Calculations on Co(0001) (P6₃/mmc)/Pd(111) (Fm3̄m) with r²SCAN+rVV10 yield a work of separation W_sep of 4.34 J/m^2, a shortest interatomic distance across the interface of 2.41 Å and a work function difference (Co minus Pd) of -0.06 eV.
Calculations on C₁₄H₁₄N₁₂O₆Zn (P1̄) with r²SCAN+rVV10 yield a minimum O–H interatomic distance of 0.98 Å, a minimum C–H interatomic distance of 1.08 Å, a minimum C–O interatomic distance of 1.25 Å, a NN N–N separation of 1.30 Å, a minimum C–N interatomic distance of 1.33 Å and a minimum Zn–O interatomic distance of 2.07 Å.
With r²SCAN+rVV10, we obtain for monolayer PbI₂ supported on Zn(0001) an unrelaxed interfacial cleavage energy of 0.260 J/m^2, an out-of-plane spacing between the 2D layer and the electrode of 3.531 Å, a contact work function of 4.337 eV and a sheet-induced vacuum level shift of -0.188 eV.
With r2SCAN, we obtain for SrHfCu₁₀ (Pmmm) a bare intraband plasma frequency ħω_p of 4.87 eV, a smallest eigenvalue of the unscreened plasma frequency tensor of 3.82 eV, a lowest plasmon energy of 8.27 eV, a localized surface plasmon resonance quality factor −ε1/ε2 at 633 nm of 0.79, an absorptance averaged over the solar spectrum in the opaque limit of 30 % and a visible transmittance T_vis at a film thickness of 10 nm of 36 %.
Calculations on inverse perovskite La₃InO with r²SCAN+rVV10 yield a modulus of rigidity (G) of 41.5 GPa, a Young's modulus of elasticity of 105 GPa, a ν of 0.26, a density of 7.01 g/cm^3, a bulk modulus of elasticity of 72.8 GPa and a universal anisotropy index A^U of 0.03.
Calculations on Sc₂Ru₃RhAl₄ (P4mm) with r2SCAN yield a modulus of rigidity (G) of 88 GPa and a Young's modulus of elasticity of 224 GPa.
With r²SCAN+rVV10 with HSE06 band edges, we obtain for the Sb₂Te(0001) (P3̄m1)/Bi₂Se₃(0001) (R3̄m) contact (remark: this method failed a lab check: a barrier's change between two metals on one substrate) a hole Schottky barrier of 1.17 eV.
Calculations on the (102) surface of YIrZn (Pnma) with r2SCAN yield a surface energy of 1.4 J/m^2.